Simulation summary

formula; symmetry; functional; result
La-Zr-Pt compound LaZr₂Pt₂; I4/mmm, #139; r²SCAN; "energy above hull (E_hull) 58 meV atom⁻¹; energy of cohesion 6.31 eV/atom; density of states at the Fermi level 0.69 per eV per atom; band value of the electronic specific heat coefficient 8.15 mJ/(mol K²); ρ_calc 10.03 g/cm³; formation enthalpy with spin-orbit coupling -0.971 eV/atom"
magnesium rhodium indium germanide (Mg₃RhIn₃Ge₂); P-62m, #189; r²SCAN; "energy above hull (E_hull) 102 meV atom⁻¹; energy of cohesion 3.08 eV/atom; density of states at the Fermi level 0.30 per eV per atom; band value of the electronic specific heat coefficient 6.39 mJ/(mol K²); ρ_calc 6.07 g/cm³"